DFT results

monoclinic BaAg2TiF8 [P2/m] (+1.5% biaxial strain in (100), no Poisson relaxation) was studied in DFT (r2SCAN), where its lowest zone-center optical phonon frequency (negative if imaginary) equals 39.67 1/cm, its average high-frequency dielectric constant equals 2.692 and its n∞ (orientational average) equals 1.641. Within r2SCAN+rVV10, monoclinic C4HBr2NO2 [P21/c] is found to have an elastic tensor component C46 of 6.7 GPa. Within DFT (r2SCAN), CuGe [Imma] is found to have a net magnetic moment μ of 0.00 μB/atom. Within DFT (r2SCAN), A15 Zr3Sn(100) surface (Zr2Sn-terminated, with Zr beneath and, on the other side, Zr-terminated, with Zr2Sn beneath) is found to have a γ_avg of 1.58 J/m² and an average tensile surface stress (τ11 + τ22)/2 of 1.7 N/m. The N_i defect in orthorhombic magnesium silicon nitride was studied in r2SCAN with HSE06 band edges (remark: further charges may be stable), where its E(3-/1-) - E_VBM equals 5.14 eV and its E_CBM - E(3-/1-) equals 0.39 eV. monoclinic EuReN3 [C2/c] was studied in DFT (r2SCAN), where its energy above the convex hull equals 0.0 meV/atom, its energy of cohesion equals 5.56 eV/atom, its calculated density equals 7.97 g/cc and its energy of formation including the spin-orbit interaction equals -0.735 eV/atom. monoclinic LaAlSe2 [Pm] (T = 600 K) was studied in DFT (r2SCAN), where its phonon thermal conductivity (κph) equals 2.8 W m⁻¹ K⁻¹, its isotopically pure κph equals 2.8 W m⁻¹ K⁻¹, its lattice thermal conductivity of a polycrystal with 100 nm grains equals 2.2 W m⁻¹ K⁻¹, its lattice thermal diffusivity equals 1.7 mm²/s, its constant-volume volumetric heat capacity ρc_v equals 1.64 MJ/(m³ K) and its Cv-weighted anharmonic phonon linewidth as % of frequency equals 2.4. C14 HfAl2 [P63/mmc] was studied in DFT (r2SCAN), where its mean ε2 over 800–2500 nm (interband only, no Drude term) equals 43. Within DFT (r2SCAN), orthorhombic CaNiAl3 [Pnma] is found to have a bulk modulus B of 80 GPa. orthorhombic gold sesquioxide (Au2O3) [Fdd2] (T = 300 K) was studied in DFT (r2SCAN), where its intragranular κ_lat along the a axis (grain size 100 nm) equals 22 W m⁻¹ K⁻¹, its phonon thermal conductivity in the b direction inside one 100 nm grain equals 14 W m⁻¹ K⁻¹ and its intragrain lattice thermal conductivity along c for a grain size of 100 nm equals 7.7 W m⁻¹ K⁻¹. Within DFT (r2SCAN), the Ba_Hf–Sr_Hf complex in monoclinic hafnium(IV) oxide [P21/c] (remark: the host may rearrange around Ba_Hf–Sr_Hf(0)) is found to have an E(2-/0) - E_VBM of 0.85 eV. Within hybrid DFT (HSE06), cubic Na6PdF8 [Fm-3m] is found to have a calculated VBM–CBM gap of 4.04 eV. Within DFT (r2SCAN), Hf2TiFe3 [P4/mmm] is found to have a Hf 5d partial density of states at the Fermi level per eV per Hf atom of 0.14, a Ti 3d partial density of states at the Fermi level per eV per Ti atom of 0.25 and a Fe 3d partial density of states at the Fermi level per eV per Fe atom of 0.33. tetragonal Pd9AuTe2 [P4/mmm] was studied in DFT (r2SCAN), where its unscreened Drude ħω_p equals 2.60 eV, its smallest principal Drude plasma energy ħω_p equals 1.99 eV, its plasmonic quality factor −ε1/ε2 at 633 nm equals 0.45, its αs (opaque sample) equals 35 %, its daylight transmittance of a 10 nm film equals 19 % and its hyperbolic window width equals 0.00 eV. Within r2SCAN+rVV10, Ag3CuCl4 [Pmn21] is found to have a formation energy from the elements of -0.60 eV/atom. tetragonal Ti3Ag [P4/nmm] was studied in DFT (r2SCAN), where its Ti 3d partial density of states at the Fermi level per eV per Ti atom equals 1.09 and its Ag 4d partial density of states at the Fermi level per eV per Ag atom equals 0.045.